First-principles data

r2SCAN+rVV10 run on Ni2BiS (Pmma) finished: modulus of the sulfur nuclear quadrupole coupling e²Qq/h = 3.88 MHz, S NQR frequency ν_NQR (highest line) = 2.15 MHz
r²SCAN run on La2Rh4NiPdB2 (I4/mmm), +1.5% uniaxial strain along [001] finished: average transverse strain = -0.384 %
r²SCAN run on (110)-oriented YMn4Al8 surface (I4/mmm), top layer 2 Al, then 2 Al and YMn2 finished: WF = 4.38 eV
r²SCAN run on TiTaMo (Cmcm) finished: modulus of rigidity (G) = 60.5 GPa, Young's modulus (Y) = 164 GPa, Poisson's ratio = 0.35, mass per unit volume = 10.7 g cm⁻³, inverse volume compressibility = 183 GPa, Ranganathan–Ostoja-Starzewski anisotropy index = 0.45
r²SCAN run on Y10PtIn3 (P6_3/mmc) finished: principal EFG component V_zz at the In site = -7.76 ×10²¹ V/m², EFG asymmetry (In) = 0.88, modulus of the indium nuclear quadrupole coupling e²Qq/h = 145 MHz, In NQR frequency ν_NQR (highest line) = 22.6 MHz
r2SCAN + spin-orbit coupling run on Li2TaNbO6 (R3) finished: SOC-induced valence-band spin splitting = 26 meV, spin splitting Δ_CB = 85 meV, spin-splitting parameter α of the conduction band = 0.23 eV Å
r2SCAN+rVV10, for the best-conducting or the mean polarisation run on PaAs2 (P4/nmm) (remark: above a zero of ε1 at 0.96 eV that is too damped to count) finished: lowest plasmon energy (best-conducting or mean polarization) = 17.87 eV
HSE06 + spin-orbit coupling run on GeSe2 (Ibam) finished: relaxation-time-normalized electrical conductivity of the undoped crystal parallel to the a axis at 900 K = 0.00012 ×10¹⁸ per Ω m s, intrinsic electrical conductivity in the b direction divided by the relaxation time at 900 K = 0.00013 ×10¹⁸ per Ω m s, σ_c/τ (undoped, 900 K) = 0.00011 ×10¹⁸ per Ω m s
r2SCAN+SOC run on MgLu2GeO6 (R3), +2.4% biaxial strain in the (0001) plane, other dimensions held finished: calculated E_g = 4.35 eV
r2SCAN+rVV10 run on Cs3RbAu2As2 (Pm) finished: principal EFG component V_zz at the Rb site = -2.01 ×10²¹ V/m², EFG asymmetry (Rb) = 0.57, modulus of the rubidium nuclear quadrupole coupling e²Qq/h = 6.50 MHz, Rb NQR frequency ν_NQR (highest line) = 3.42 MHz
r²SCAN run on Ca2RuSn2 (C2/m) finished: number of electrons in occupied 4d states per Ru atom = 7.7, occupied Ru 4d band centre relative to E_F = -1.70 eV, number of electrons in occupied 5s states per Sn atom = 1.6, occupied Sn 5s band centre relative to E_F = -7.41 eV, number of electrons in occupied 5p states per Sn atom = 3.3, occupied Sn 5p band centre relative to E_F = -2.26 eV
r²SCAN run on Ca2Zn2Sn (Immm) finished: ε_1 at 633 nm = -12, imaginary part of the dielectric function at 633 nm = 21
r2SCAN+rVV10 run on W(110) on Hf-ended SrHfO3(101) (orthorhombic perovskite structure) (remark: this method failed a lab check: a work of adhesion's change between two substrates) finished: W_sep = 1.93 J/m2, effective work of adhesion min(W_sep, 2γ_metal) = 1.93 J/m2, equilibrium wetting angle θ_eq = 120 °
r²SCAN run on Ba3SnNb2O9 (P-3m1) finished: modulus of rigidity (G) = 45.3 GPa, Young's modulus (Y) = 119 GPa, Poisson's ratio = 0.31, mass per unit volume = 6.16 g cm⁻³, inverse volume compressibility = 102 GPa, Ranganathan–Ostoja-Starzewski anisotropy index = 0.31
PET-MAD-S 1.6 (machine-learned potential) run on Ba2CdSe2F2 (P-4m2) finished: lowest q = 0 optical phonon frequency ν_opt (minus sign if imaginary) = 60.87 cm^-1
r²SCAN run on Ca5Rh2Ag (I4/mcm) finished: mean Ca Bader volume = 16.9 Å3, mean Rh Bader volume = 38.7 Å3, mean Ag Bader volume = 49.9 Å3
HSE06 + spin-orbit coupling run on CaGaN (P4/nmm), free holes finished: thermoelectric power (TEP) at 600 K with doping of 1e+18 per cubic centimetre = -8 uV/K, thermoelectric power (TEP) at 600 K with doping of 1e+19 per cubic centimetre = -8 uV/K, thermoelectric power (TEP) at 600 K with doping of 1e+20 per cubic centimetre = -8 uV/K, thermoelectric power (TEP) at 600 K with doping of 1e+21 per cubic centimetre = -10 uV/K
TM run on Sc6NbO12 (R-3), neutral oxygen self-interstitial (O(i)), 38-atom cell, from the pure elements (remark: doubtful: it includes the strain energy of another functional's geometry) finished: E_f = 0.74 eV
r²SCAN run on MoMn3Al2C2 (P3m1) finished: modulus of rigidity (G) = 107 GPa, Young's modulus (Y) = 263 GPa
HSE06 run on CaNb2In4 (I4/mmm) finished: density of states N(E) averaged over approximately E_F ± 0.2 eV = 0.352 states/eV per atom, arithmetic mean of the Voigt and Reuss shear moduli = 57.30 GPa, Young's modulus (Voigt–Reuss–Hill average) = 142.9 GPa, second-order elastic constant C11 = 140.8 GPa, second-order elastic constant C12 = 84.28 GPa, second-order elastic constant C13 = 49.37 GPa
r²SCAN run on MnP-type NiGe, +1.5% uniaxial strain along [010] finished: density of states N(E) averaged over approximately E_F ± 0.2 eV = 0.303 states/eV per atom, uniaxial stress (tension positive) = 1.644 GPa
HSE06 run on Rb3AgNi2F9 (C2/m) finished: maximum magnitude of the atomic-sphere moment μ(Ni) = 1.72 μB, maximum magnitude of the atomic-sphere moment μ(Ag) = 0.59 μB
r²SCAN run on Pd4CuAg3 (I4/mmm) finished: mean Pd Bader volume = 16.2 Å3, mean Cu Bader volume = 11.8 Å3, mean Ag Bader volume = 15.3 Å3
HSE06 run on Rb3Y3NbS8 (R-3m) finished: maximum magnitude of the atomic-sphere moment μ(Nb) = 0.65 μB
r2SCAN+U run on Ni4TaNb3Sb4O24 (P1) finished: mean atomic volume = 11.2 Å³/atom
HSE06 run on Ag2FeSbO6 (P2_1/c) finished: maximum magnitude of the atomic-sphere moment μ(Fe) = 4.05 μB, maximum magnitude of the atomic-sphere moment μ(Ag) = 0.47 μB, maximum magnitude of the atomic-sphere moment μ(O) = 0.32 μB
r2SCAN+rVV10 with HSE06 band edges run on IrTe6Br3 (R-3c), interstitial H, in the growth that favours it most (remark: further charges may be stable) finished: charge-state +1 formation energy (E_F at the VB maximum) = 0.38 eV, charge-state -1 formation energy (E_F at the VB maximum) = 2.97 eV
PBEsol run on Cs2AuBr (P4/mmm) finished: hole conductivity effective mass (directional harmonic mean) = 0.493 m₀, arithmetic mean of the Voigt and Reuss shear moduli = 9.23 GPa, Young's modulus (Voigt–Reuss–Hill average) = 23.03 GPa, second-order elastic constant C11 = 26.73 GPa, second-order elastic constant C12 = 9.37 GPa
r²SCAN run on V4GaPN2 (P-6m2) finished: principal EFG component V_zz at the Ga site = -13.9 ×10²¹ V/m², EFG asymmetry (Ga) = 0.04, modulus of the gallium nuclear quadrupole coupling e²Qq/h = 57.6 MHz, Ga NQR frequency ν_NQR (highest line) = 28.8 MHz, principal EFG component V_zz at the P site = -3.98 ×10²¹ V/m², EFG asymmetry (P) = 0.06
r2SCAN+rVV10 run on ZrVTe4 (C2/m) finished: mean Zr Bader volume = 14.7 Å3, mean V Bader volume = 12.0 Å3, mean Te Bader volume = 36.0 Å3
LDA run on KAgC2 (P4/mmm), -0.75% biaxial strain in the (110) plane finished: lowest q = 0 optical phonon frequency ν_opt (minus sign if imaginary) = 62.00 cm^-1
r²SCAN run on SrYAgS3 (Pnma) finished: heat of formation = -1.85 eV/atom